Computed values

r²SCAN run on SrPtSi (110) surface (P213, #198), top layer Sr, then SrPtSi finished: work function = 2.48 eV
HSE06 run on Ti2Pt9Zn (P4/mmm, #123), iridium atom occupying a platinum lattice site (site 4 of 4), sublattice concentration 1/18 finished: average DOS within approximately ±0.4 eV of the Fermi level = 0.405 states/eV per atom
PBEsol run on Ga6NP4As (P3m1, #156) finished: E_f = -0.28 eV per atom
HSE06 run on KBa2Ta3O10 (P4/mmm, #123) finished: calculated minimum direct band gap = 3.86 eV, calculated band gap in the presence of spin-orbit coupling = 3.47 eV, calculated lowest direct energy gap with spin–orbit effects = 3.77 eV [experiment: KBa2Ta3O10 (phase not stated): band gap 3.5 eV (powder)]
r²SCAN run on cubic NbCo2Sn finished: E_f = -0.15 eV per atom
HSE06 run on Tl3PmAc2S6 (C2/m) (remark: 4f levels left out) finished: calculated energy gap = 2.63 eV
r²SCAN run on Hf3AsP2 (P63/mmc) finished: minimum hafnium–phosphorus bond distance d_min = 2.58 angstrom, minimum hafnium–arsenic bond distance d_min = 2.74 angstrom
r2SCAN+SOC run on Nb4FeSi (P4/mcc, #124) finished: orbital magnetic moment of niobium with spins along c = -0.003 μB, orbital magnetic moment of iron with spins along c = 0.054 μB, orbital moment per Nb atom (M ∥ a) = 0.002 μB, orbital moment per Fe atom (M ∥ a) = 0.038 μB
r2SCAN+rVV10 run on LaBiZrS5 (P21/c, #14), spin polarization neglected finished: mass density = 5.61 g/cm3, atomisation energy per atom = 5.16 eV per atom
r²SCAN run on Ti4GeSi7 (P-1), Si 2p core level, reference: silicon, in space group 227 finished: core-level binding energy referenced to the Fermi level = 99.22 eV, BE shift = 0.43 eV, core-level shift excluding final-state screening = 0.81 eV, final-state relaxation component of ΔBE = -0.37 eV
r2SCAN+U run on KCoTeO6 (P312, #149) finished: Co-projected spin moment magnitude from a calculation with spin-orbit coupling = 1.60 μB, total spin magnetic moment with spin-orbit coupling = 2.00 μB per formula unit
r2SCAN+U run on Rb3NpF8 (I4/mmm) finished: total magnetic moment per atom = 0.17 μB per atom
HSE06 run on BaLu2O4 (Pnma), Ce on Lu's site, site 4c at 0.07 0.25 0.39 (remark: further charges may be stable) finished: emission bandwidth at 300 K for hole capture by a center of charge 0 = 0.69 eV
GW (G₀W₀@r2SCAN) run on Pb2ZnI6 (P-31m, #162) finished: calculated energy gap = 3.62 eV
r²SCAN run on SrYAgSe3 (P21/m) finished: E_f = -1.77 eV per atom
r²SCAN run on Ca2Hf7O16 (R-3), at 300 K finished: frequency at which the normalised accumulated lattice thermal conductivity reaches 50% = 57 cm⁻¹, frequency at which the normalised accumulated lattice thermal conductivity reaches 90% = 137 cm⁻¹
optB88-vdW run on 2H-TaS2 (P63/mmc) finished: calculated energy gap = 0.00 eV
SCAN run on InCuO (Cmme, #67), external pressure of 2.5 GPa (remark: doubtful: the average over energy may be far from the value at the Fermi level itself, and can even change the other way) finished: average DOS within approximately ±0.4 eV of the Fermi level = 0.206 states/eV per atom
r2SCAN+U run on huntite-type CeFe3(BO3)4 finished: conduction-band effective mass parallel to the ab plane = 36 mₑ
HSE06 run on TiFeRuSn (F-43m, #216) finished: calculated minimum direct band gap = 0.34 eV, calculated band gap in the presence of spin-orbit coupling = 0.07 eV
r2SCAN+rVV10 run on Hg4SiO4 (Cc, #9) finished: total magnetic moment per atom = 0.00 μB per atom
r2SCAN+rVV10 run on Ag3AsS4 (I-42m, #121) finished: E_f = -0.12 eV per atom
r2SCAN+SOC run on CaPdF4 (I4/mcm, #140), n-type carriers (remark: The undoped crystal's own electrons and holes change the coefficient by 10 μV/K or more up to 10¹⁸ per cm³ at 900 K, and the second set's often at heavier doping and lower temperature too. Those values hang on the gap, and on giving electrons and holes the same relaxation time. r2SCAN usually makes a gap too narrow. HSE06 gives these bands a gap of 3.42 eV) finished: absolute Seebeck coefficient S(T = 600 K) at doping level N = 1e+18 cm⁻³ = -762 uV/K, absolute Seebeck coefficient S(T = 600 K) at doping level N = 1e+19 cm⁻³ = -563 uV/K, absolute Seebeck coefficient S(T = 600 K) at doping level N = 1e+20 cm⁻³ = -366 uV/K, absolute Seebeck coefficient S(T = 600 K) at doping level N = 1e+21 cm⁻³ = -179 uV/K
r2SCAN+rVV10 with HSE06 band edges run on hexagonal CdS(10-10)/KN3(100) heterojunction finished: band offset VBM(CdS) − VBM(KN3) = 0.706 eV, band offset CBM(CdS) − CBM(KN3) = -2.62 eV
r2SCAN+SOC run on Lu2Sn2O7 (Fd-3m) finished: SOC-corrected r2SCAN band gap = 3.45 eV
r2SCAN+rVV10 run on BiPd2F8 (C2/m, #12) finished: elastic constant C11 = 74.7 GPa, elastic constant C12 = 45.9 GPa, elastic constant C13 = 31.5 GPa, elastic constant C22 = 149 GPa, elastic constant C23 = 40.9 GPa, elastic constant C33 = 73.6 GPa
HSE06 run on C4H12N2O8SeU (C2/m, #12) finished: calculated energy gap = 4.40 eV
HSE06 run on delta-AuSn (P63/mmc, #194), +3% [1-100] uniaxial strain, lateral dimensions fixed finished: calculated energy gap = 0.00 eV [experiment: unstrained AuSn (B8_1, P63/mmc): band gap 0 eV (a metal, no gap)]
r²SCAN run on melt-quenched amorphous Al2HfO5, niobium atom occupying a hafnium site, averaged over sites (remark: the same calculation in HSE06 failed its lab check; a learned potential made the glass) finished: (+1/0) CTL above the VBM = 2.89 eV, (0/-1) CTL above the VBM = 3.78 eV
r²SCAN run on Nb12SnSb3 (Pmmm, #47) finished: Bader partial charge averaged over Nb sites = 0.37 e, Bader partial charge averaged over Sn sites = -0.97 e, Bader partial charge averaged over Sb sites = -1.14 e
vdW-DF-cx run on CuInSn (P42/mmc), (101) surface, 14.6 Å film (remark: doubtful) finished: average DOS within approximately ±0.2 eV of the Fermi level = 0.378 states/eV per atom
r2SCAN+rVV10 with HSE06 band edges run on Fm-3m SrO(100) on P63/mmc MoTe2(0001) finished: band offset VBM(SrO) − VBM(MoTe2) = -0.150 eV, band offset CBM(SrO) − CBM(MoTe2) = 3.42 eV